DFT results

We ran HSE06 + SOC on holes in Sr2SnS3 in Immm and found that its Seebeck coefficient S at T = 900 K and doping concentration 1e+18 cm⁻³ is 711 μV K⁻¹, its Seebeck coefficient S at T = 900 K and doping concentration 1e+19 cm⁻³ is 513 μV K⁻¹, its Seebeck coefficient S at T = 900 K and doping concentration 1e+20 cm⁻³ is 314 μV K⁻¹ and its Seebeck coefficient S at T = 900 K and doping concentration 1e+21 cm⁻³ is 108 μV K⁻¹. We ran HSE06 + SOC on electrons in Ag2W2O7 in P-1 and found that its Seebeck coefficient S at T = 900 K and doping concentration 1e+18 cm⁻³ is -731 μV K⁻¹, its Seebeck coefficient S at T = 900 K and doping concentration 1e+19 cm⁻³ is -533 μV K⁻¹, its Seebeck coefficient S at T = 900 K and doping concentration 1e+20 cm⁻³ is -334 μV K⁻¹ and its Seebeck coefficient S at T = 900 K and doping concentration 1e+21 cm⁻³ is -135 μV K⁻¹. When holes in AgSScSe in #160 is calculated with r²SCAN + SOC, the Seebeck coefficient S at T = 900 K and doping concentration 1e+18 cm⁻³ is 602 μV K⁻¹, the Seebeck coefficient S at T = 900 K and doping concentration 1e+19 cm⁻³ is 414 μV K⁻¹, the Seebeck coefficient S at T = 900 K and doping concentration 1e+20 cm⁻³ is 238 μV K⁻¹ and the Seebeck coefficient S at T = 900 K and doping concentration 1e+21 cm⁻³ is 123 μV K⁻¹. We ran r²SCAN + SOC on electrons in La2O5Sr2 in #64 and found that its Seebeck coefficient S at T = 900 K and doping concentration 1e+18 cm⁻³ is -689 μV K⁻¹, its Seebeck coefficient S at T = 900 K and doping concentration 1e+19 cm⁻³ is -491 μV K⁻¹, its Seebeck coefficient S at T = 900 K and doping concentration 1e+20 cm⁻³ is -294 μV K⁻¹ and its Seebeck coefficient S at T = 900 K and doping concentration 1e+21 cm⁻³ is -107 μV K⁻¹. When electrons in Cu4P8Si in #88 is calculated with HSE06 + SOC, the Seebeck coefficient S at T = 900 K and doping concentration 1e+18 cm⁻³ is -722 μV K⁻¹, the Seebeck coefficient S at T = 900 K and doping concentration 1e+19 cm⁻³ is -524 μV K⁻¹, the Seebeck coefficient S at T = 900 K and doping concentration 1e+20 cm⁻³ is -328 μV K⁻¹ and the Seebeck coefficient S at T = 900 K and doping concentration 1e+21 cm⁻³ is -143 μV K⁻¹. When holes in AgSeF5 in Cc is calculated with HSE06 + SOC (remark: The holes are so heavy that they may hop rather than move in bands, which the calculation assumes), the Seebeck coefficient S at T = 900 K and doping concentration 1e+18 cm⁻³ is 844 μV K⁻¹, the Seebeck coefficient S at T = 900 K and doping concentration 1e+19 cm⁻³ is 646 μV K⁻¹, the Seebeck coefficient S at T = 900 K and doping concentration 1e+20 cm⁻³ is 447 μV K⁻¹ and the Seebeck coefficient S at T = 900 K and doping concentration 1e+21 cm⁻³ is 246 μV K⁻¹. When holes in sulphotsumoite (Bi3STe2) is calculated with r²SCAN + SOC (remark: The undoped crystal's own electrons and holes change the coefficient by 10 μV/K or more up to 10¹⁹ per cm³ at 300 K, up to 10²⁰ at 600 K and up to 10²⁰ at 900 K, and the second set's often at heavier doping and lower temperature too. Those values hang on the gap, and on giving electrons and holes the same relaxation time. r2SCAN usually makes a gap too narrow. HSE06 gives these bands a gap of 0.04 eV), the Seebeck coefficient S at T = 900 K and doping concentration 1e+21 cm⁻³ is 46 μV K⁻¹. We ran r²SCAN + SOC on electrons in Cd2S3Zn in #44 and found that its Seebeck coefficient S at T = 900 K and doping concentration 1e+18 cm⁻³ is -415 μV K⁻¹, its Seebeck coefficient S at T = 900 K and doping concentration 1e+19 cm⁻³ is -225 μV K⁻¹ and its Seebeck coefficient S at T = 900 K and doping concentration 1e+20 cm⁻³ is -82 μV K⁻¹. When holes in CH4N3Rb in Pnma is calculated with HSE06 + SOC, the Seebeck coefficient S at T = 900 K and doping concentration 1e+18 cm⁻³ is 750 μV K⁻¹, the Seebeck coefficient S at T = 900 K and doping concentration 1e+19 cm⁻³ is 552 μV K⁻¹, the Seebeck coefficient S at T = 900 K and doping concentration 1e+20 cm⁻³ is 354 μV K⁻¹ and the Seebeck coefficient S at T = 900 K and doping concentration 1e+21 cm⁻³ is 162 μV K⁻¹. When holes in AuAlTe in C2/m is calculated with r²SCAN + SOC (remark: The undoped crystal's own electrons and holes change the coefficient by 10 μV/K or more up to 10²⁰ per cm³ at 300 K, up to 10²⁰ at 600 K and up to 10²⁰ at 900 K, and the second set's often at heavier doping and lower temperature too. Those values, of which some even have their sign reversed, hang on the overlap, and on giving electrons and holes the same relaxation time. r2SCAN can close a real gap. HSE06 gives these bands no gap), the Seebeck coefficient S at T = 900 K and doping concentration 1e+18 cm⁻³ is -13 μV K⁻¹, the Seebeck coefficient S at T = 900 K and doping concentration 1e+19 cm⁻³ is -12 μV K⁻¹, the Seebeck coefficient S at T = 900 K and doping concentration 1e+20 cm⁻³ is -2 μV K⁻¹ and the Seebeck coefficient S at T = 900 K and doping concentration 1e+21 cm⁻³ is 47 μV K⁻¹. When electrons in AsBaGaO in #186 is calculated with HSE06 + SOC, the Seebeck coefficient S at T = 900 K and doping concentration 1e+18 cm⁻³ is -496 μV K⁻¹, the Seebeck coefficient S at T = 900 K and doping concentration 1e+19 cm⁻³ is -298 μV K⁻¹ and the Seebeck coefficient S at T = 900 K and doping concentration 1e+20 cm⁻³ is -111 μV K⁻¹. When holes in SrTa4O11 in P6322 is calculated with HSE06 + SOC, the Seebeck coefficient S at T = 900 K and doping concentration 1e+18 cm⁻³ is 789 μV K⁻¹, the Seebeck coefficient S at T = 900 K and doping concentration 1e+19 cm⁻³ is 591 μV K⁻¹, the Seebeck coefficient S at T = 900 K and doping concentration 1e+20 cm⁻³ is 394 μV K⁻¹ and the Seebeck coefficient S at T = 900 K and doping concentration 1e+21 cm⁻³ is 210 μV K⁻¹. We ran r²SCAN + SOC on holes in HfS3 in Cmcm (remark: The undoped crystal's own electrons and holes change the coefficient by 10 μV/K or more up to 10¹⁸ per cm³ at 900 K, and the second set's often at heavier doping and lower temperature too. Those values hang on the gap, and on giving electrons and holes the same relaxation time. r2SCAN usually makes a gap too narrow. HSE06 gives these bands a gap of 1.79 eV) and found that its Seebeck coefficient S at T = 900 K and doping concentration 1e+18 cm⁻³ is 717 μV K⁻¹, its Seebeck coefficient S at T = 900 K and doping concentration 1e+19 cm⁻³ is 544 μV K⁻¹, its Seebeck coefficient S at T = 900 K and doping concentration 1e+20 cm⁻³ is 351 μV K⁻¹ and its Seebeck coefficient S at T = 900 K and doping concentration 1e+21 cm⁻³ is 180 μV K⁻¹. We ran r²SCAN + SOC on electrons in Sr(BrO3)2·H2O in #15 and found that its Seebeck coefficient S at T = 900 K and doping concentration 1e+18 cm⁻³ is -748 μV K⁻¹, its Seebeck coefficient S at T = 900 K and doping concentration 1e+19 cm⁻³ is -550 μV K⁻¹, its Seebeck coefficient S at T = 900 K and doping concentration 1e+20 cm⁻³ is -352 μV K⁻¹ and its Seebeck coefficient S at T = 900 K and doping concentration 1e+21 cm⁻³ is -158 μV K⁻¹. We ran HSE06 + SOC on electrons in scheelite-type calcium tungstate and found that its Seebeck coefficient S at T = 900 K and doping concentration 1e+18 cm⁻³ is -810 μV K⁻¹, its Seebeck coefficient S at T = 900 K and doping concentration 1e+19 cm⁻³ is -612 μV K⁻¹, its Seebeck coefficient S at T = 900 K and doping concentration 1e+20 cm⁻³ is -414 μV K⁻¹ and its Seebeck coefficient S at T = 900 K and doping concentration 1e+21 cm⁻³ is -221 μV K⁻¹. We ran r²SCAN + SOC on electrons in strontium metaborate (SrB2O4) in #14 and found that its Seebeck coefficient S at T = 900 K and doping concentration 1e+18 cm⁻³ is -732 μV K⁻¹, its Seebeck coefficient S at T = 900 K and doping concentration 1e+19 cm⁻³ is -534 μV K⁻¹, its Seebeck coefficient S at T = 900 K and doping concentration 1e+20 cm⁻³ is -339 μV K⁻¹ and its Seebeck coefficient S at T = 900 K and doping concentration 1e+21 cm⁻³ is -161 μV K⁻¹. We ran r²SCAN + SOC on electrons in Sr2TeS in R-3m and found that its Seebeck coefficient S at T = 900 K and doping concentration 1e+18 cm⁻³ is -635 μV K⁻¹, its Seebeck coefficient S at T = 900 K and doping concentration 1e+19 cm⁻³ is -437 μV K⁻¹, its Seebeck coefficient S at T = 900 K and doping concentration 1e+20 cm⁻³ is -244 μV K⁻¹ and its Seebeck coefficient S at T = 900 K and doping concentration 1e+21 cm⁻³ is -88 μV K⁻¹. We ran HSE06 + SOC on holes in potassium aluminum carbonate hydroxide (KAl(CO3)(OH)2) in #63 and found that its Seebeck coefficient S at T = 900 K and doping concentration 1e+18 cm⁻³ is 806 μV K⁻¹, its Seebeck coefficient S at T = 900 K and doping concentration 1e+19 cm⁻³ is 608 μV K⁻¹, its Seebeck coefficient S at T = 900 K and doping concentration 1e+20 cm⁻³ is 410 μV K⁻¹ and its Seebeck coefficient S at T = 900 K and doping concentration 1e+21 cm⁻³ is 214 μV K⁻¹. When holes in Al2H2Sr in #164 is calculated with HSE06 + SOC, the Seebeck coefficient S at T = 900 K and doping concentration 1e+18 cm⁻³ is -34 μV K⁻¹, the Seebeck coefficient S at T = 900 K and doping concentration 1e+19 cm⁻³ is -31 μV K⁻¹, the Seebeck coefficient S at T = 900 K and doping concentration 1e+20 cm⁻³ is 0 μV K⁻¹ and the Seebeck coefficient S at T = 900 K and doping concentration 1e+21 cm⁻³ is 49 μV K⁻¹. We ran HSE06 + SOC on electrons in Ba2Ca2OSb2 in #139 and found that its Seebeck coefficient S at T = 900 K and doping concentration 1e+18 cm⁻³ is -406 μV K⁻¹, its Seebeck coefficient S at T = 900 K and doping concentration 1e+19 cm⁻³ is -282 μV K⁻¹ and its Seebeck coefficient S at T = 900 K and doping concentration 1e+20 cm⁻³ is -119 μV K⁻¹. We ran r²SCAN + SOC on electrons in BaGa2S2Se2 in #66 and found that its Seebeck coefficient S at T = 900 K and doping concentration 1e+18 cm⁻³ is -541 μV K⁻¹, its Seebeck coefficient S at T = 900 K and doping concentration 1e+19 cm⁻³ is -345 μV K⁻¹, its Seebeck coefficient S at T = 900 K and doping concentration 1e+20 cm⁻³ is -171 μV K⁻¹ and its Seebeck coefficient S at T = 900 K and doping concentration 1e+21 cm⁻³ is -73 μV K⁻¹. We ran HSE06 + SOC on holes in Ba5O2Sb2 in #123 and found that its Seebeck coefficient S at T = 900 K and doping concentration 1e+18 cm⁻³ is 386 μV K⁻¹, its Seebeck coefficient S at T = 900 K and doping concentration 1e+19 cm⁻³ is 337 μV K⁻¹, its Seebeck coefficient S at T = 900 K and doping concentration 1e+20 cm⁻³ is 172 μV K⁻¹ and its Seebeck coefficient S at T = 900 K and doping concentration 1e+21 cm⁻³ is 62 μV K⁻¹. We ran HSE06 + SOC on holes in Al3AsTe3 in #8 and found that its Seebeck coefficient S at T = 900 K and doping concentration 1e+18 cm⁻³ is 622 μV K⁻¹, its Seebeck coefficient S at T = 900 K and doping concentration 1e+19 cm⁻³ is 462 μV K⁻¹, its Seebeck coefficient S at T = 900 K and doping concentration 1e+20 cm⁻³ is 265 μV K⁻¹ and its Seebeck coefficient S at T = 900 K and doping concentration 1e+21 cm⁻³ is 75 μV K⁻¹. When holes in ordered BaTe0.75Se0.25 in #65 is calculated with HSE06 + SOC, the Seebeck coefficient S at T = 900 K and doping concentration 1e+18 cm⁻³ is 651 μV K⁻¹, the Seebeck coefficient S at T = 900 K and doping concentration 1e+19 cm⁻³ is 453 μV K⁻¹, the Seebeck coefficient S at T = 900 K and doping concentration 1e+20 cm⁻³ is 262 μV K⁻¹ and the Seebeck coefficient S at T = 900 K and doping concentration 1e+21 cm⁻³ is 110 μV K⁻¹. We ran r²SCAN + SOC on electrons in CaFS2Sn in #129 (remark: The undoped crystal's own electrons and holes change the coefficient by 10 μV/K or more up to 10²¹ per cm³ at 300 K, up to 10²¹ at 600 K and up to 10²¹ at 900 K, and the second set's often at heavier doping and lower temperature too. Those values hang on the overlap, and on giving electrons and holes the same relaxation time. r2SCAN can close a real gap) and found that its Seebeck coefficient S at T = 900 K and doping concentration 1e+18 cm⁻³ is -8 μV K⁻¹, its Seebeck coefficient S at T = 900 K and doping concentration 1e+19 cm⁻³ is -8 μV K⁻¹, its Seebeck coefficient S at T = 900 K and doping concentration 1e+20 cm⁻³ is -8 μV K⁻¹ and its Seebeck coefficient S at T = 900 K and doping concentration 1e+21 cm⁻³ is -4 μV K⁻¹. We ran HSE06 + SOC on electrons in As4Si2Sr3 in #15 and found that its Seebeck coefficient S at T = 900 K and doping concentration 1e+18 cm⁻³ is -624 μV K⁻¹, its Seebeck coefficient S at T = 900 K and doping concentration 1e+19 cm⁻³ is -427 μV K⁻¹, its Seebeck coefficient S at T = 900 K and doping concentration 1e+20 cm⁻³ is -241 μV K⁻¹ and its Seebeck coefficient S at T = 900 K and doping concentration 1e+21 cm⁻³ is -84 μV K⁻¹. When electrons in lutetium oxyiodide (LuOI) in #129 is calculated with r²SCAN + SOC, the Seebeck coefficient S at T = 900 K and doping concentration 1e+18 cm⁻³ is -761 μV K⁻¹, the Seebeck coefficient S at T = 900 K and doping concentration 1e+19 cm⁻³ is -562 μV K⁻¹, the Seebeck coefficient S at T = 900 K and doping concentration 1e+20 cm⁻³ is -364 μV K⁻¹ and the Seebeck coefficient S at T = 900 K and doping concentration 1e+21 cm⁻³ is -166 μV K⁻¹. When holes in CaSb4Te7 in #164 is calculated with HSE06 + SOC, the Seebeck coefficient S at T = 900 K and doping concentration 1e+19 cm⁻³ is 137 μV K⁻¹, the Seebeck coefficient S at T = 900 K and doping concentration 1e+20 cm⁻³ is 170 μV K⁻¹ and the Seebeck coefficient S at T = 900 K and doping concentration 1e+21 cm⁻³ is 66 μV K⁻¹. We ran HSE06 + SOC on holes in La4N2SeTe2 in #12 and found that its Seebeck coefficient S at T = 900 K and doping concentration 1e+18 cm⁻³ is 644 μV K⁻¹, its Seebeck coefficient S at T = 900 K and doping concentration 1e+19 cm⁻³ is 460 μV K⁻¹, its Seebeck coefficient S at T = 900 K and doping concentration 1e+20 cm⁻³ is 270 μV K⁻¹ and its Seebeck coefficient S at T = 900 K and doping concentration 1e+21 cm⁻³ is 110 μV K⁻¹. When holes in BaGe7P12 in #148 is calculated with HSE06 + SOC, the Seebeck coefficient S at T = 900 K and doping concentration 1e+18 cm⁻³ is 696 μV K⁻¹, the Seebeck coefficient S at T = 900 K and doping concentration 1e+19 cm⁻³ is 498 μV K⁻¹, the Seebeck coefficient S at T = 900 K and doping concentration 1e+20 cm⁻³ is 304 μV K⁻¹ and the Seebeck coefficient S at T = 900 K and doping concentration 1e+21 cm⁻³ is 128 μV K⁻¹. When holes in lead borophosphate (PbBPO5) in #152 is calculated with HSE06 + SOC, the Seebeck coefficient S at T = 900 K and doping concentration 1e+18 cm⁻³ is 829 μV K⁻¹, the Seebeck coefficient S at T = 900 K and doping concentration 1e+19 cm⁻³ is 631 μV K⁻¹, the Seebeck coefficient S at T = 900 K and doping concentration 1e+20 cm⁻³ is 432 μV K⁻¹ and the Seebeck coefficient S at T = 900 K and doping concentration 1e+21 cm⁻³ is 236 μV K⁻¹. When holes in CdMg2S4Zn in #121 is calculated with r²SCAN + SOC, the Seebeck coefficient S at T = 900 K and doping concentration 1e+18 cm⁻³ is 789 μV K⁻¹, the Seebeck coefficient S at T = 900 K and doping concentration 1e+19 cm⁻³ is 591 μV K⁻¹, the Seebeck coefficient S at T = 900 K and doping concentration 1e+20 cm⁻³ is 393 μV K⁻¹ and the Seebeck coefficient S at T = 900 K and doping concentration 1e+21 cm⁻³ is 201 μV K⁻¹.